Calculated properties

- UO2I2 (Cmmm): HSE06+D3 unit cell volume (10 atoms) 295.9 Å³
- NaLiCdO2 (C2/m): r2SCAN unit cell volume 256.8 Å³, number of formula units Z 4
- PtNi2Si6 (P-3m1): PBE unit cell volume 131.0 Å³, number of atoms in the cell 9
- Sr2ZnSe2F2 (P-4m2): HSE06 unit cell volume (7 atoms) 146.8 Å³